Simulation summary

r2SCAN+U predicts that columbite-type NiV$_2$O$_6$ (calculated at 600 K) has a phonon frequency below which 50% of the heat is carried for a grain size of 100 nm of 90 cm^-1 and a phonon frequency below which 90% of the heat is carried for a grain size of 100 nm of 288 cm^-1.